Compound  Symmetry  Method  Remark  Result
monoclinic dicopper tin trisulfide  -  PET-OMat-S (machine-learned potential)  -  volume of the unit cell 490.7 Å³; number of atoms in the cell 24
Pb2HfTiO6  P4mm  DFT (LDA)  -  volume of the unit cell 128.4 Å³; number of formula units Z 1
beta-lead(II) oxide  -  PBE+D3(BJ)  -  volume of the conventional unit cell (8 atoms) 155.2 Å³
Sb2AsS2  C2/m  rev-vdW-DF2  -  volume of the unit cell 484.8 Å³; number of atoms in the cell 20; volume per atom 24.24 Å³
RhFe3Hf4  Pmmm  DFT-r2SCAN  -  cell volume (Z = 1) 128.0 Å³
Al3Tb6Si  I4/mcm  DFT-r2SCAN  -  unit-cell volume (80 atoms) 2064 Å³
VNbTi2O8  Cmm2  MACE-MPA-0 (machine-learned potential)  -  unit cell volume (24 atoms) 269.8 Å³; volume per atom 11.24 Å³
Sn2Ag2SiGe3Te8  C2/m  SevenNet-l3i5 (machine-learned potential)  -  cell volume V 885.2 Å³; number of atoms in the cell 32; volume per atom 27.66 Å³
MoSrN2  P6_3/mmc  DFT-PBE  -  unit cell volume (Z = 2) 99.76 Å³
FeAgCaF6  P4_2nm  r2SCAN+U  -  unit cell volume (18 atoms) 264.8 Å³
PbFeSr2O6  I4/m  DFT-PBEsol  not the ground state  unit cell volume (20 atoms) 256.9 Å³
NbW2B6  R-3m  PET-OMat-S (machine-learned potential)  -  unit cell volume (hexagonal axes) 244.0 Å³; number of formula units Z 3
high cristobalite (silica)  -  PET-MAD-S 1.6+D3(BJ) (machine-learned potential)  -  unit-cell volume 404.0 Å³; number of formula units Z 8
PtCuBa3O6  C2/c  DFT-r2SCAN  -  unit cell volume 690.8 Å³; number of atoms in the cell 44
Mo15Ta  Pm-3m  SevenNet-0 (machine-learned potential)  -  unit-cell volume (Z = 1) 256.7 Å³
antifluorite magnesium germanide  -  PET-OMAD-S (machine-learned potential)  -  unit cell volume (Z = 4) 257.1 Å³
Ga2Fe2La  I4/mmm  DFT-PBE  -  cell volume V 181.7 Å³; number of atoms in the cell 10
RuCoP  Pnma  DFT (LDA)  -  volume of the unit cell (12 atoms) 132.5 Å³
Ge2NbZrO6  P4/mmm  DFT-PBEsol  -  volume of the conventional unit cell 131.3 Å³; number of formula units Z 1; volume per atom 13.13 Å³
PdHgCu3  C2/c  r2SCAN+rVV10  -  unit cell volume (Z = 4) 274.5 Å³
HfCeN2  R-3m  DFT-HSE06  -  unit cell volume (hexagonal axes) 166.0 Å³; number of formula units Z 3
LiLa2MoO6  P21/c  DFT-r2SCAN  -  volume of the unit cell (Z = 2) 250.6 Å³; volume per atom 12.53 Å³
AgW3  P2/m  EAM (force field)  -  unit cell volume 66.92 Å³; number of atoms in the cell 4
Al2In3As4Sb  R3m  DFT-PBE  -  cell volume (hexagonal axes) 851.0 Å³; number of formula units Z 3